{"compound": "Cu2MgCa2", "space_group": "Immm, no. 71", "method": "hybrid DFT (HSE06)", "unit cell volume (10 atoms) [Å³]": 239.1}
{"compound": "PbMnO(BO3)", "space_group": "Pnma", "method": "r2SCAN+U", "unit-cell volume [Å³]": 349.7, "number of formula units Z": 4}
{"compound": "Sc(SeH)S", "space_group": "Cmc21", "method": "HSE06+D3", "unit-cell volume (Z = 4) [Å³]": 330.2}
{"compound": "PbBi3O4Te2", "space_group": "Amm2", "method": "DFT (r2SCAN)", "unit cell volume [Å³]": 432.0, "number of atoms in the cell": 20}
{"compound": "BiMnSe2I", "space_group": "C2/m, no. 12", "method": "MACE-MPA-0 (machine-learned potential)", "unit cell volume [Å³]": 569.6, "number of atoms in the cell": 20, "volume per atom [Å³]": 28.48}
{"compound": "Ta4C3O", "space_group": "Pm-3m, no. 221", "method": "SevenNet-0 (machine-learned potential)", "unit-cell volume (8 atoms) [Å³]": 89.78, "volume per atom [Å³]": 11.22}
{"compound": "Al3Ag2Ba", "space_group": "P6/mmm, no. 191", "method": "optB88-vdW", "volume of the unit cell (Z = 1) [Å³]": 130.5, "volume per atom [Å³]": 21.75}
{"compound": "BiScO3", "space_group": "P3m1", "method": "LAK", "unit-cell volume [Å³]": 68.81, "number of atoms in the cell": 5, "volume per atom [Å³]": 13.76}
{"compound": "W3Ti2N5", "space_group": "P-6m2, no. 187", "method": "DFT-PBEsol", "unit cell volume [Å³]": 98.04, "number of atoms in the cell": 10}
{"compound": "GeSi3O8", "space_group": "Pmmm, no. 47", "method": "r2SCAN+rVV10", "cell volume V (12 atoms) [Å³]": 97.51, "volume per atom [Å³]": 8.126}
{"compound": "SnGe2", "space_group": "Cm, no. 8", "method": "PET-MAD-S 1.6 (machine-learned potential)", "unit-cell volume [Å³]": 649.2, "number of atoms in the cell": 24}
{"compound": "Al2V3Ti3C4", "space_group": "P3m1, no. 156", "method": "DFT-PBE", "cell volume [Å³]": 142.8, "number of atoms in the cell": 12, "volume per atom [Å³]": 11.90}
{"compound": "NaV2F6", "space_group": "P-31c", "method": "r2SCAN+U", "unit cell volume [Å³]": 215.8, "number of atoms in the cell": 18}
{"compound": "Nb4BBi2", "space_group": "I4/m, no. 87", "method": "DFT (r2SCAN)", "unit cell volume [Å³]": 536.2, "number of atoms in the cell": 28}
{"compound": "chalcopyrite BeSiAs2", "space_group": "I-42d", "method": "DFT (r2SCAN)", "volume of the unit cell [Å³]": 303.4, "number of formula units Z": 4}
{"compound": "SnLiF3", "space_group": "R3m, no. 160", "method": "r2SCAN+rVV10", "volume of the unit cell (hexagonal axes, Z = 3) [Å³]": 193.4}
{"compound": "BC8 silicon", "method": "DFT-PBE", "conventional cell volume (16 atoms) [Å³]": 296.2}
{"compound": "Al4GeO7", "space_group": "Pmn21, no. 31", "method": "DFT (r2SCAN)", "volume of the conventional unit cell [Å³]": 319.4, "number of atoms in the cell": 24}
{"compound": "TaY7Si8O28", "space_group": "P1, no. 1", "method": "DFT (r2SCAN)", "unit-cell volume (44 atoms) [Å³]": 559.7}
{"compound": "TaAuAl", "space_group": "I4mm", "method": "PET-OMAD-S (machine-learned potential)", "unit cell volume (Z = 2) [Å³]": 97.39, "volume per atom [Å³]": 16.23}
{"compound": "Ga2Mg6N", "space_group": "Fm-3m, no. 225", "method": "DFT (r2SCAN)", "volume of the conventional unit cell (Z = 4) [Å³]": 627.4}
{"compound": "LaLuIr4B4N2", "space_group": "Cmmm", "method": "PET-MAD-S 1.6 (machine-learned potential)", "unit cell volume (24 atoms) [Å³]": 299.5, "volume per atom [Å³]": 12.48}
{"compound": "CoRh4Fe5", "space_group": "P4/m, no. 83", "method": "MACE-MPA-0 (machine-learned potential)", "cell volume [Å³]": 133.0, "number of formula units Z": 1}
{"compound": "Ga2Te", "space_group": "P-3m1", "method": "r2SCAN+rVV10", "unit cell volume [Å³]": 165.4, "number of formula units Z": 2}